DFT results

Crystal; Symmetry; Method; Result
SiGeS2; Cm; rVV10; "unit cell volume 187.7 Å³; number of formula units Z 2; volume per atom 23.47 Å³"
Ga3AlAs4; Cm; GFN1-xTB (tight binding); "unit cell volume 748.9 Å³; number of formula units Z 4; volume per atom 23.40 Å³"
BaHgO2; R-3m; r2SCAN meta-GGA; conventional cell volume (hexagonal axes, Z = 3) 286.2 Å³
Pb3VO4F; I4/mcm; PBE+U; "cell volume 574.6 Å³; number of atoms in the cell 36"
Y2PtAg; P2_1/m; r2SCAN meta-GGA; "cell volume V 185.8 Å³; number of atoms in the cell 8; volume per atom 23.23 Å³"
Cu3B7O13Br; F-43c; r2SCAN meta-GGA; "volume of the conventional unit cell 1707 Å³; number of atoms in the cell 192"
trigonal Na3InCl6; P-31c; r2SCAN meta-GGA; cell volume (Z = 2) 511.5 Å³
rock-salt FeO; -; LAK; unit cell volume (8 atoms) 79.83 Å³
KCN; C2/m; r2SCAN meta-GGA; "cell volume 231.1 Å³; number of formula units Z 4; volume per atom 19.26 Å³"
BaPbHf2O6; P4/mmm; MACE-MPA-0 (machine-learned potential); conventional cell volume (10 atoms) 146.3 Å³
AgBC4N4; P-43m; r2SCAN meta-GGA; "volume of the conventional unit cell 189.5 Å³; number of atoms in the cell 10; volume per atom 18.95 Å³"
NbPd; P4/mmm; PET-MAD-S 1.6 (machine-learned potential); "cell volume (2 atoms) 32.24 Å³; volume per atom 16.12 Å³"
Ge2Sc2Se5; P-3m1; rev-vdW-DF2; "conventional cell volume 211.3 Å³; number of formula units Z 1; volume per atom 23.48 Å³"
PtFeNi6; Fm-3m; DFT (PBEsol); "volume of the unit cell 357.9 Å³; number of formula units Z 4"
SrSnO3; R-3; PET-OMat-S (machine-learned potential); unit cell volume (hexagonal axes, Z = 6) 457.1 Å³
CeInSn2Br8; P2/m; r2SCAN+U; "volume of the unit cell 449.6 Å³; number of atoms in the cell 12"
KTlTe5; Cm; r2SCAN+rVV10; "unit cell volume 501.1 Å³; number of atoms in the cell 14"
CaTaN2; R-3m; r2SCAN meta-GGA; "volume of the conventional unit cell (hexagonal axes) 144.1 Å³; number of atoms in the cell 12"
RhNiAl2; P4/mmm; RPBE; "cell volume V 52.80 Å³; number of atoms in the cell 4"
Hf4CuZnN2; P-6m2; MS-PBEl; volume of the conventional unit cell (Z = 1) 120.9 Å³
CsErCdTe3; Cmcm; r2SCAN meta-GGA; "cell volume V 909.1 Å³; number of atoms in the cell 24; volume per atom 37.88 Å³"
NbV5MoMn; Amm2; SevenNet-0 (machine-learned potential); unit cell volume (16 atoms) 222.4 Å³
Rb3AuSiF6; P4/mbm; r2SCAN meta-GGA; "unit cell volume (22 atoms) 457.8 Å³; volume per atom 20.81 Å³"
BaHo2NiO5; P4/mbm; r2SCAN meta-GGA; "unit cell volume (Z = 2) 232.2 Å³; volume per atom 12.90 Å³"
CoMoN2; P6_3/mmc; HSE06 hybrid DFT; "unit-cell volume 76.35 Å³; number of atoms in the cell 8"
SnSi7C2Ge6; Imm2; GFN1-xTB (tight binding); "volume of the conventional unit cell 642.5 Å³; number of formula units Z 2"
Ga2PAs; P-4m2; r2SCAN meta-GGA; "unit cell volume 171.6 Å³; number of formula units Z 2"
Na2LaBiSe2S2; P2/m; DFT (PBEsol); "unit cell volume (8 atoms) 205.3 Å³; volume per atom 25.67 Å³"
GaTiO2(AsO4); P-1; r2SCAN+rVV10; "cell volume V 204.1 Å³; number of atoms in the cell 18; volume per atom 11.34 Å³"
BaSrHf2O6; P4/mmm; r2SCAN meta-GGA; volume of the unit cell (10 atoms) 141.3 Å³
ordered Ge0.25Si0.75C; P6_3mc; r2SCAN meta-GGA; conventional cell volume (16 atoms) 171.4 Å³
Ca2BN2F; Pnma; r2SCAN meta-GGA; "volume of the conventional unit cell (Z = 4) 332.2 Å³; volume per atom 13.84 Å³"